First-principles data

ScTaSi2O8 (space group No. 119); r2SCAN meta-GGA; elastic tensor component C11: 440 GPa; elastic tensor component C12: 78.1 GPa; elastic tensor component C13: 158 GPa; elastic tensor component C33: 510 GPa; elastic tensor component C44: 116 GPa; elastic tensor component C66: 60.4 GPa
C16H22CdN4O8 (space group No. 2); r²SCAN+rVV10; elastic tensor component C24: -6.7 GPa; elastic tensor component C25: 2.4 GPa; elastic tensor component C26: 10.0 GPa; elastic tensor component C34: -2.9 GPa; elastic tensor component C35: 1.2 GPa; elastic tensor component C36: 1.7 GPa
Ta2Ni2Au (space group No. 127); r2SCAN meta-GGA; elastic tensor component C11: 331 GPa; elastic tensor component C12: 151 GPa; elastic tensor component C13: 205 GPa; elastic tensor component C33: 293 GPa; elastic tensor component C44: 110 GPa; elastic tensor component C66: 119 GPa
ordered PdGe0.75Si0.25 (space group No. 6); r2SCAN meta-GGA; elastic tensor component C11: 209 GPa; elastic tensor component C12: 123 GPa; elastic tensor component C13: 102 GPa; elastic tensor component C22: 165 GPa; elastic tensor component C23: 126 GPa; elastic tensor component C33: 205 GPa
K2ZnCr4O14·2H2O (space group No. 2); r2SCAN meta-GGA; elastic tensor component C11: 34.8 GPa; elastic tensor component C12: 27.4 GPa; elastic tensor component C13: 17.6 GPa; elastic tensor component C22: 46.6 GPa; elastic tensor component C23: 21.2 GPa; elastic tensor component C33: 37.9 GPa
CoPd4Pt5 (space group No. 123); r2SCAN meta-GGA; elastic tensor component C11: 375 GPa; elastic tensor component C12: 128 GPa; elastic tensor component C13: 182 GPa; elastic tensor component C33: 286 GPa; elastic tensor component C44: 78.1 GPa; elastic tensor component C66: 39.3 GPa
La2Mg2In (space group No. 12); r2SCAN meta-GGA; elastic tensor component C46: 6.1 GPa
Y2AgIn (space group Fm-3m); r2SCAN meta-GGA; elastic tensor component C11: 101 GPa; elastic tensor component C12: 51.7 GPa; elastic tensor component C44: 40.2 GPa
Cs2Sb2OF10 (space group No. 13); r2SCAN meta-GGA (remark: elastically unstable); elastic tensor component C44: 10.4 GPa; elastic tensor component C55: 7.9 GPa; elastic tensor component C66: -0.5 GPa; elastic tensor component C15: 2.7 GPa; elastic tensor component C25: -0.9 GPa; elastic tensor component C35: 0.1 GPa
BaSnS3 (space group Pnma); r²SCAN+rVV10; elastic tensor component C44: 34.8 GPa; elastic tensor component C55: 28.4 GPa; elastic tensor component C66: 39.3 GPa
RbCuSe4 (space group No. 19); r²SCAN+rVV10; elastic tensor component C11: 82.7 GPa; elastic tensor component C12: 9.0 GPa; elastic tensor component C13: 7.8 GPa; elastic tensor component C22: 33.2 GPa; elastic tensor component C23: 11.5 GPa; elastic tensor component C33: 31.2 GPa
ZnFeTi(PO4)3 (space group No. 161); r²SCAN+U and HSE06; elastic tensor component C11: 256 GPa; elastic tensor component C12: 120 GPa; elastic tensor component C13: 92.4 GPa; elastic tensor component C33: 212 GPa; elastic tensor component C44: 43.3 GPa; elastic tensor component C14: -2.9 GPa
C6H22N4OS3Sn (space group No. 2); r²SCAN+rVV10; elastic tensor component C45: 2.4 GPa; elastic tensor component C46: 1.8 GPa; elastic tensor component C56: -0.1 GPa
LiGaSiO4 (space group R3); r2SCAN meta-GGA; elastic tensor component C11: 154 GPa; elastic tensor component C12: 78.8 GPa; elastic tensor component C13: 52.4 GPa; elastic tensor component C33: 209 GPa; elastic tensor component C44: 39.0 GPa; elastic tensor component C14: 0.6 GPa
LaY2Ru (space group No. 63); r2SCAN meta-GGA; elastic tensor component C44: 10.4 GPa; elastic tensor component C55: 20.9 GPa; elastic tensor component C66: 22.6 GPa
Ba3Cr2S6 (space group No. 167); r2SCAN meta-GGA; elastic tensor component C11: 108 GPa; elastic tensor component C12: 38.0 GPa; elastic tensor component C13: 29.1 GPa; elastic tensor component C33: 116 GPa; elastic tensor component C44: 27.6 GPa; elastic tensor component C14: 5.0 GPa
ZnMn4F10 (space group No. 166); r²SCAN+U; elastic tensor component C11: 160 GPa; elastic tensor component C12: 86.6 GPa; elastic tensor component C13: 108 GPa; elastic tensor component C33: 147 GPa; elastic tensor component C44: 63.2 GPa; elastic tensor component C14: 32.6 GPa
Sr3Ca3Ag4 (space group Amm2); r2SCAN meta-GGA; elastic tensor component C44: 11.9 GPa; elastic tensor component C55: 16.5 GPa; elastic tensor component C66: 17.0 GPa
C8H12CdCl2N6O6 (space group P-1); r²SCAN+rVV10; elastic tensor component C24: 3.1 GPa; elastic tensor component C25: -0.9 GPa; elastic tensor component C26: 3.1 GPa; elastic tensor component C34: 2.8 GPa; elastic tensor component C35: -3.5 GPa; elastic tensor component C36: 3.7 GPa
Sc2MnNiGa4 (space group No. 38); r2SCAN meta-GGA; elastic tensor component C11: 172 GPa; elastic tensor component C12: 89.6 GPa; elastic tensor component C13: 57.0 GPa; elastic tensor component C22: 192 GPa; elastic tensor component C23: 49.1 GPa; elastic tensor component C33: 181 GPa
SrHg2In2 (space group No. 139); r2SCAN meta-GGA; elastic tensor component C11: 63.7 GPa; elastic tensor component C12: 24.2 GPa; elastic tensor component C13: 42.6 GPa; elastic tensor component C33: 74.3 GPa; elastic tensor component C44: 18.3 GPa; elastic tensor component C66: 18.9 GPa
Ca2Au3Ga (space group No. 25); r2SCAN meta-GGA; elastic tensor component C11: 58.4 GPa; elastic tensor component C12: 46.7 GPa; elastic tensor component C13: 35.3 GPa; elastic tensor component C22: 125 GPa; elastic tensor component C23: 89.4 GPa; elastic tensor component C33: 132 GPa
BaSr4Al9 (space group No. 166); r2SCAN meta-GGA; elastic tensor component C11: 93.2 GPa; elastic tensor component C12: 22.9 GPa; elastic tensor component C13: 20.3 GPa; elastic tensor component C33: 89.3 GPa; elastic tensor component C44: 34.9 GPa; elastic tensor component C14: 6.5 GPa
BaRhBi3 (space group No. 107); r²SCAN+rVV10; elastic tensor component C11: 94.3 GPa; elastic tensor component C12: 47.3 GPa; elastic tensor component C13: 52.9 GPa; elastic tensor component C33: 71.3 GPa; elastic tensor component C44: 11.3 GPa; elastic tensor component C66: 22.0 GPa
HfMn2 (space group No. 166); r2SCAN meta-GGA; elastic tensor component C11: 204 GPa; elastic tensor component C12: -7.2 GPa; elastic tensor component C13: 6.0 GPa; elastic tensor component C33: 196 GPa; elastic tensor component C44: 83.4 GPa; elastic tensor component C14: 5.7 GPa
Y4AlSeS2 (space group No. 10); r2SCAN meta-GGA; elastic tensor component C44: 66.0 GPa; elastic tensor component C55: 61.8 GPa; elastic tensor component C66: 49.2 GPa; elastic tensor component C15: -16.0 GPa; elastic tensor component C25: 26.6 GPa; elastic tensor component C35: 5.6 GPa
AgInTeS (space group Cc); r²SCAN+rVV10 and r²SCAN; elastic tensor component C46: -1.2 GPa
C9H16Cl2NO8Pr (space group P-1); r²SCAN+rVV10; elastic tensor component C24: -0.6 GPa; elastic tensor component C25: 0.4 GPa; elastic tensor component C26: -0.9 GPa; elastic tensor component C34: -1.4 GPa; elastic tensor component C35: -1.3 GPa; elastic tensor component C36: -2.3 GPa
C13H13NO (space group No. 2); r²SCAN+rVV10; elastic tensor component C24: -0.5 GPa; elastic tensor component C25: -3.6 GPa; elastic tensor component C26: -0.5 GPa; elastic tensor component C34: -1.2 GPa; elastic tensor component C35: 2.8 GPa; elastic tensor component C36: -0.6 GPa
WOF4 (space group No. 79); r²SCAN+rVV10; elastic tensor component C11: 27.7 GPa; elastic tensor component C12: 13.4 GPa; elastic tensor component C13: 11.4 GPa; elastic tensor component C33: 128 GPa; elastic tensor component C44: 19.8 GPa; elastic tensor component C66: 18.2 GPa
Y2ZnSb (space group No. 38); r²SCAN+rVV10; elastic tensor component C44: 42.1 GPa; elastic tensor component C55: 38.0 GPa; elastic tensor component C66: 80.0 GPa
C20H28CuN10O8 (space group P-1); r²SCAN+rVV10; elastic tensor component C11: 23.7 GPa; elastic tensor component C12: 14.8 GPa; elastic tensor component C13: 9.5 GPa; elastic tensor component C22: 24.2 GPa; elastic tensor component C23: 12.9 GPa; elastic tensor component C33: 36.5 GPa